| crystal | space group | method | result |
|---|---|---|---|
| Zr3N | P6322 | TM | unit-cell volume 144.9 Å³; number of formula units Z 2 |
| GeS | Cmc2$_{1}$, No. 36 | r2SCAN+D4 | unit-cell volume (8 atoms) 173.1 Å³ |
| Tl$_{4}$Sn$_{3}$Se$_{5}$ | P1, No. 1 | r2SCAN+rVV10 | volume of the conventional unit cell (12 atoms) 366.6 Å³ |
| Sc$_{4}$Zr$_{2}$ZnGaC$_{2}$ | I4/mmm, No. 139 | r2SCAN+SOC | volume of the conventional unit cell 358.8 Å³; number of formula units Z 2; volume per atom 17.94 Å³ |
| Sc$_{3}$NiGa$_{3}$Ge$_{2}$ | P-62m, No. 189 | PBEsol | volume of the unit cell 147.7 Å³; number of atoms in the cell 9 |
| AlGa3O6 | Cm | SevenNet-l3i5 (machine-learned potential) | unit cell volume 211.3 Å³; number of formula units Z 2 |
| SnIn$_{2}$ | Fm-3m, No. 225 | BLYP+SOC | volume of the conventional unit cell (12 atoms) 422.0 Å³; volume per atom 35.17 Å³ |
| RhCo$_{4}$NiGa$_{2}$ | R-3m, No. 166 | r²SCAN | cell volume V (hexagonal axes, Z = 3) 285.6 Å³; volume per atom 11.90 Å³ |
| Re$_{2}$Al | I4/mmm, No. 139 | r²SCAN | unit cell volume 85.14 Å³; number of atoms in the cell 6 |
| NbV2Ge | Ama2 | HISS+SOC | volume of the conventional unit cell (Z = 4) 230.3 Å³ |
| LaBi$_{2}$O$_{4}$I | P4/mmm, No. 123 | r²SCAN | unit cell volume (Z = 1) 157.3 Å³ |
| InGaAl2O6 | R3 | PBEsol | volume of the conventional unit cell (hexagonal axes) 290.2 Å³; number of formula units Z 3 |
| Sr$_{2}$CdGeN | P2$_{1}$/m, No. 11 | PET-MAD-S 1.6 (machine-learned potential) | conventional cell volume 250.4 Å³; number of formula units Z 2 |
| TaW$_{3}$Ag | Cm, No. 8 | SevenNet-l3i5 (machine-learned potential) | unit cell volume 168.3 Å³; number of atoms in the cell 10; volume per atom 16.83 Å³ |
| PbYCl$_{5}$ | Cc, No. 9 | r2SCAN+rVV10 | cell volume V 695.8 Å³; number of formula units Z 4; volume per atom 24.85 Å³ |
| Rb$_{2}$CuVO$_{4}$ | P2$_{1}$/c, No. 14 | r²SCAN | unit cell volume 584.0 Å³; number of formula units Z 4 |